Simulation summary

| Crystal | Space group | Case | experiment | Functional | Result |
|---|---|---|---|---|---|
| cubic TiRh₂In | Fm3̄m | - | - | DFT-PBEsol | frequency of the lowest Γ-point optical mode (negative values denote imaginary frequencies) 141.6 cm⁻¹ |
| wurtzite ZnS | P63mc | +2% biaxial strain in the (0001) plane | unstrained ZnS (cubic, F-43m): thermal conductivity = 26.6 W/(m K) (single crystal, 298 K); unstrained ZnS (phase not stated): thermal conductivity = 27 W/(m K) (grade ZnS(m)); unstrained ZnS (wurtzite, P63mc): thermal conductivity = 27 W/(m K) (in the basal plane) | DFT-PBEsol | frequency of the lowest Γ-point optical mode (negative values denote imaginary frequencies) 69.54 cm⁻¹; mean κ_lat (T = 300 K) 34.30 W/(m·K); in-plane (⊥ c) lattice thermal conductivity at room temperature 34.62 W/(m·K); κL along the c axis at room temperature 33.64 W/(m·K); directionally averaged lattice thermal conductivity at room temperature without isotope scattering 37.70 W/(m·K) |
| hexagonal BaLi₅ | P6/mmm | - | - | DFT (LDA) | frequency of the lowest Γ-point optical mode (negative values denote imaginary frequencies) 70.78 cm⁻¹ |
| tetragonal MgAlSi | P4/nmm | - | - | DFT-r2SCAN | frequency of the lowest Γ-point optical mode (negative values denote imaginary frequencies) 141.7 cm⁻¹ |
| Os | P63/mmc | - | - | SevenNet-l3i5 (machine-learned potential) | frequency of the lowest Γ-point optical mode (negative values denote imaginary frequencies) 118.2 cm⁻¹ |
| L12 YIn₃ | - | - | - | DFT-r2SCAN | frequency of the lowest Γ-point optical mode (negative values denote imaginary frequencies) 91.45 cm⁻¹; electron-phonon coupling strength λ 0.497; electron MFP at room temperature 9.419 nm |
| rhombohedral ordered Sc₀.₅In₀.₅N | R3̄m | - | - | PET-OMat-S+D3(BJ) (machine-learned potential) | frequency of the lowest Γ-point optical mode (negative values denote imaginary frequencies) 101.5 cm⁻¹; mean κ_lat (T = 300 K) 9.732 W/(m·K); in-plane (⊥ c) lattice thermal conductivity at room temperature 10.90 W/(m·K); κL along the c axis at room temperature 7.390 W/(m·K); directionally averaged lattice thermal conductivity at room temperature without isotope scattering 9.738 W/(m·K) |
| tetragonal B₂AsSb | P4̄m2 | - | - | DFT-PBE | frequency of the lowest Γ-point optical mode (negative values denote imaginary frequencies) 156.4 cm⁻¹ |
| rhombohedral Zn₃HgSeTe₃ | R3m | - | - | PET-OMat-S (machine-learned potential) | frequency of the lowest Γ-point optical mode (negative values denote imaginary frequencies) 23.46 cm⁻¹ |
| tetragonal GaAl₂P₂As | I4̄m2 | - | - | PET-OMat-S+D3(BJ) (machine-learned potential) | frequency of the lowest Γ-point optical mode (negative values denote imaginary frequencies) 90.65 cm⁻¹; mean κ_lat (T = 300 K) 41.86 W/(m·K); in-plane (⊥ c) lattice thermal conductivity at room temperature 46.72 W/(m·K); directionally averaged lattice thermal conductivity at room temperature without isotope scattering 42.73 W/(m·K) |
| tetragonal CoPdNi | I4mm | - | - | PET-OMat-S (machine-learned potential) | frequency of the lowest Γ-point optical mode (negative values denote imaginary frequencies) 136.7 cm⁻¹ |
| hexagonal La₂O₃ | P3̄m1 | -1.2% uniaxial strain along [0001] | - | DFT-PBEsol | frequency of the lowest Γ-point optical mode (negative values denote imaginary frequencies) 105.5 cm⁻¹; mean κ_lat (T = 300 K) 4.325 W/(m·K); in-plane (⊥ c) lattice thermal conductivity at room temperature 4.237 W/(m·K); κL along the c axis at room temperature 4.499 W/(m·K); directionally averaged lattice thermal conductivity at room temperature without isotope scattering 4.326 W/(m·K) |
| 2H-GaAs | - | on the lattice of AlAs | - | DFT (LDA) | frequency of the lowest Γ-point optical mode (negative values denote imaginary frequencies) 54.09 cm⁻¹ |
| cubic Cu₂O | Pn3̄m | +1.5% uniaxial strain along [001] | - | PET-OMat-S (machine-learned potential) | frequency of the lowest Γ-point optical mode (negative values denote imaginary frequencies) 44.32 cm⁻¹ |
| trigonal PdNiIn₃ | P3m1 | - | - | PET-OMat-S (machine-learned potential) | frequency of the lowest Γ-point optical mode (negative values denote imaginary frequencies) 87.59 cm⁻¹ |
| hexagonal ZrS | P6₃/mmc | - | - | DFT-r2SCAN | frequency of the lowest Γ-point optical mode (negative values denote imaginary frequencies) 171.2 cm⁻¹ |
| nickeline (NiAs) | P63/mmc | +1.5% uniaxial strain along [0001] | - | CHGNet 0.3.0 (machine-learned potential) | frequency of the lowest Γ-point optical mode (negative values denote imaginary frequencies) 60.23 cm⁻¹ |
| hexagonal ordered Hf₀.₂₅Zr₀.₇₅N | P6̄m2 | - | - | DFT-r2SCAN | frequency of the lowest Γ-point optical mode (negative values denote imaginary frequencies) 105.0 cm⁻¹ |
| hcp Ag | - | - | - | GFN1-xTB (tight binding) | frequency of the lowest Γ-point optical mode (negative values denote imaginary frequencies) 65.74 cm⁻¹ |
| trigonal MgLi₂O₂ | P3̄m1 | - | - | MACE-MPA-0+D3(BJ) (machine-learned potential) | frequency of the lowest Γ-point optical mode (negative values denote imaginary frequencies) 288.8 cm⁻¹ |
| rhombohedral K₄CdSb₂ | R3̄m | - | - | PET-MAD-S 1.6 (machine-learned potential) | frequency of the lowest Γ-point optical mode (negative values denote imaginary frequencies) 24.98 cm⁻¹ |
| tetragonal HfTaNb₂C₄ | P4/mmm | - | - | DFT-r2SCAN | frequency of the lowest Γ-point optical mode (negative values denote imaginary frequencies) 149.3 cm⁻¹ |
| tetragonal ZrRuCoSi₂ | I4̄m2 | - | - | SevenNet-0 (machine-learned potential) | frequency of the lowest Γ-point optical mode (negative values denote imaginary frequencies) 122.8 cm⁻¹ |
| Cu3Au-type PdCu₃ | - | +1.6% biaxial strain in the (001) plane | - | DFT-PBEsol | frequency of the lowest Γ-point optical mode (negative values denote imaginary frequencies) 143.2 cm⁻¹; ρab (phonon-limited, 300 K) 2.742 uOhm cm; ρc (phonon-limited, 300 K) 2.542 uOhm cm; electron-phonon coupling strength λ 0.111; electron MFP at room temperature 34.12 nm |
| Ba2PI | R-3m | - | - | DFT (LDA) | frequency of the lowest Γ-point optical mode (negative values denote imaginary frequencies) 63.10 cm⁻¹ |
| tetragonal Zr₂HfCN₂ | I4/mmm | - | - | DFT-r2SCAN | frequency of the lowest Γ-point optical mode (negative values denote imaginary frequencies) 159.6 cm⁻¹ |
| TaWMo2 | Cmm2 | - | - | DFT-PBEsol | frequency of the lowest Γ-point optical mode (negative values denote imaginary frequencies) 101.8 cm⁻¹; electron-phonon coupling strength λ 0.237; electron MFP at room temperature 19.38 nm |
| tetragonal TiTa₂NbN₄ | I4̄m2 | - | - | DFT-PBEsol | frequency of the lowest Γ-point optical mode (negative values denote imaginary frequencies) -142.0 cm⁻¹ |
| tetragonal IrAgCu₂ | P4/mmm | - | - | DFT-r2SCAN | frequency of the lowest Γ-point optical mode (negative values denote imaginary frequencies) 29.34 cm⁻¹ |
| rock-salt NbC | Fm3̄m | +1.6% biaxial strain in the (111) plane, other dimensions held | - | DFT-r2SCAN | frequency of the lowest Γ-point optical mode (negative values denote imaginary frequencies) 474.4 cm⁻¹ |
| cubic CaF₂ | Fm3̄m | - | thermal conductivity = 9.7 W/(m K) (Kodak Irtran 3) | DFT-PBEsol | frequency of the lowest Γ-point optical mode (negative values denote imaginary frequencies) 254.0 cm⁻¹; mean κ_lat (T = 300 K) 9.521 W/(m·K); directionally averaged lattice thermal conductivity at room temperature without isotope scattering 9.569 W/(m·K) |
| Cu3Au-type ScPt₃ | - | +4.5% uniaxial strain along [001] | - | PET-MAD-S 1.6 (machine-learned potential) | frequency of the lowest Γ-point optical mode (negative values denote imaginary frequencies) 104.0 cm⁻¹ |